Task: estimate the DFT (r2SCAN) result for vanadium tetraphosphide (VP4) (#15).
Answer: V(300 K) 16.74 Å³ per atom, density at 300 K 3.47 g/cm3, B$_{static}$ 78 GPa, 0 K bulk modulus 76 GPa, 300 K bulk modulus 76 GPa and Cp at 300 K 104.0 J/(mol K)